First-principles data

crystal & theory & remark & result \\
\hline
F-43m TaRuSb(110) on Pnma GeS(100) & r²SCAN+rVV10 & - & separation work 1.29 J/m^2; shortest interatomic distance across the interface 2.41 angstrom; interface dipole (ID) 0.20 eV \\
In(001) on an YPt₂(100) substrate, fit 2 & r²SCAN+rVV10 & - & separation work 2.65 J/m^2; shortest interatomic distance across the interface 2.63 angstrom; contact potential difference (CPD) 0.114 eV \\
LaOF(100) on a BaZnO₂(011̄2) substrate & r²SCAN+rVV10 & - & separation work 1.30 J/m^2; shortest interatomic distance across the interface 2.21 angstrom; interface dipole (ID) -0.731 eV \\
ZnO(101̄0) on a HgCdO₂(111̄) substrate, fit 2 & r²SCAN+rVV10 & - & separation work 0.921 J/m^2; shortest interatomic distance across the interface 2.01 angstrom; interface dipole (ID) 0.128 eV \\
YbHg(111) on a MgAl₂C₂(0001) substrate & r²SCAN+rVV10 & this method failed a lab check: work of separation & separation work 1.29 J/m^2 \\
Fm-3m Ca(110) on Pna21 CdP2(100) & r²SCAN+rVV10 & this method failed a lab check: work of separation & separation work 1.59 J/m^2 \\
HfB₁₂(100) on a ZnO(101̄0) substrate & r²SCAN+rVV10 & this method failed a lab check: work of separation & separation work 2.45 J/m^2 \\
P63/mmc GaS(0001) on Ibam SiS2(100) & r²SCAN+rVV10 & - & separation work 0.114 J/m^2; shortest interatomic distance across the interface 3.56 angstrom; interface dipole (ID) 0.0425 eV \\
CaTe(100) on a cubic CdS(110) substrate & r²SCAN+rVV10 & - & separation work 0.40 J/m^2; shortest interatomic distance across the interface 2.78 angstrom; interface dipole (ID) -0.99 eV \\
ZrSi₂(010) on an Au(100) substrate & r²SCAN+rVV10 & - & separation work 2.94 J/m^2; shortest interatomic distance across the interface 2.43 angstrom; contact potential difference (CPD) -0.930 eV \\
SrH₂(100) on a ZnSe(110) substrate & r²SCAN+rVV10 & - & separation work 1.13 J/m^2; shortest interatomic distance across the interface 1.62 angstrom; interface dipole (ID) -1.23 eV \\
Sm(0001) on a GaF₃(0001) substrate & r²SCAN+rVV10 & this method failed a lab check: work of separation & separation work 3.55 J/m^2 \\
Cr(110) on Ta₂C(011̄2) & r²SCAN+rVV10 & - & ideal work of separation (W_sep) 4.01 J/m^2; work of adhesion (limited to the metal's work of cohesion) 4.01 J/m^2; Young–Dupré contact angle 74 °; interface spacing 2.01 angstrom \\
CuInTe₂(110) on a cubic CdSe(110) substrate & r²SCAN+rVV10 & - & separation work 0.92 J/m^2; shortest interatomic distance across the interface 2.39 angstrom; interfacial dipole step Δ_dip -0.17 eV \\
Ba₂NF(0001) on a CaMg₂Bi₂(0001) substrate & r²SCAN+rVV10 & - & separation work 0.904 J/m^2; shortest interatomic distance across the interface 1.91 angstrom; interface dipole (ID) -1.12 eV \\
Fe(110) on SnO2-ended BaSnO3(001) (cubic perovskite structure) & r²SCAN+rVV10 & this method failed a lab check: a work of adhesion's change between two substrates & ideal work of separation (W_sep) 2.26 J/m^2; work of adhesion (limited to the metal's work of cohesion) 2.26 J/m^2; Young–Dupré contact angle 102 ° \\